Formula & Symmetry & Functional & σ$_{abs}$/V for a small spherical nanoparticle in water at λ = 400–700 nm [μm²/μm³] & σ$_{abs}$/V for a small spherical nanoparticle in water at λ = 700–1350 nm [μm²/μm³] \\
\hline
PtCu$_2$Au intermetallic & Cmmm & DFT (r2SCAN) & 19 & 4.6 \\
Ni$_2$CuGa intermetallic & Fm$\bar{3}$m & DFT (r2SCAN) & 25 & 6.2 \\
SrLa$_2$Ni$_4$Ga$_2$ intermetallic & C2/m & DFT (r2SCAN) & 18 & 5.7 \\
Ba$_2$FeInO$_6$ (barium iron indium oxide) & P4/mmm & r2SCAN+U & 18 & 18 \\
Pd$_2$NiGa intermetallic & Fm$\bar{3}$m & DFT (r2SCAN) & 17 & 7.0 \\
TaZn$_2$ intermetallic & P6$_3$/mmc & DFT (r2SCAN) & 17 & 3.8 \\
Zr$_2$IrGa$_8$ intermetallic & P4/mmm & DFT (r2SCAN) & 15 & 4.6 \\
ZrPt$_7$Ge$_2$ (zirconium platinum germanide) & I4/mmm & DFT (r2SCAN) & 10 & 4.3 \\